Simulation summary

Compound, Symmetry, Case, Theory, Remark, Result
rhombohedral RbScO2, "R-3m, no. 166", -, r2SCAN shifted to the HSE06 gap, -, onset of direct absorption at 1 per μm 5.33 eV; computed onset above band gap 0.41 eV; onset of direct absorption at 10 per μm 5.73 eV; direct absorption at 589 nm 0.00 per μm; efficiency of an ideal solar cell 0.5 μm thick by direct absorption 0.0 %
orthorhombic DySBr, "Pmmn, no. 59", at a temperature of 300 K, r2SCAN+rVV10, -, median free path (heat carriers) 16 nm; median speed (heat carriers) 1.7 km/s; median lifetime (heat carriers) 11 ps
cubic Sc3Ni6Ge2, "Im-3m, no. 229", -, r2SCAN, -, interband ε2 (0.5 eV) 93; interband ε2 (0.75 eV) 47; interband ε2 (1 eV) 24; interband ε2 (1.25 eV) 28; interband ε2 (1.5 eV) 40; interband ε2 (2 eV) 27
tetragonal HfFe4Zn8, "I4/mmm, no. 139", -, r2SCAN, -, energy of formation -0.01 eV/atom
rhombohedral Bi3InS6, "R3m, no. 160", (0001) plane strained biaxially by +1.5%, PET-MAD-S 1.6+D3(BJ) (machine-learned potential), -, volume 25.2 Å³/atom
orthorhombic V2O5, "Pnma, no. 62", "substitutional Cl on the O site, 4c site (0.29, 0.25, 0.88)", r2SCAN+rVV10 with HSE06 band edges, -, unpaired electrons (charge +1) 0.00; unpaired electrons (charge 0) 1
SrCu2Au10, Fmmm, -, r2SCAN, -, permittivity at 633 nm (ε1) -10; permittivity at 633 nm (ε2) 9.9
orthorhombic MgTlBi, "Pnma, no. 62", -, r2SCAN+rVV10, -, mean Bader basin volume (Mg) 8.4 Å³; mean Bader basin volume (Tl) 31.7 Å³; mean Bader basin volume (Bi) 48.6 Å³
orthorhombic TiNiRhCu, "Pmmm, no. 47", -, r2SCAN, -, states at the Fermi level per eV per atom of its element (Ti 3d) 0.43; states at the Fermi level per eV per atom of its element (Ni 3d) 0.10; states at the Fermi level per eV per atom of its element (Rh 4d) 0.059; states at the Fermi level per eV per atom of its element (Cu 3d) 0.059
amorphous Hf0.5La0.5O1.5N0.17 on 4H-SiC, -, -, r2SCAN with hybrid band edges, a learned potential made the glass; this method failed a lab check: barrier for electrons, electron barrier 0.431 eV
hexagonal Mo4AlGeC2, "P-6m2, no. 187", (10-10) plane strained biaxially by +2.4%, HSE06, -, "density of states within about 0.2 eV of the Fermi level 0.457 states/eV per atom; energy relative to the unstrained cell 19.05 meV/atom; mean in-plane stress, positive in tension 9.220 GPa"
MgZnSi2P4O16, C2/m, -, HSE06, -, computed smallest direct gap 6.682 eV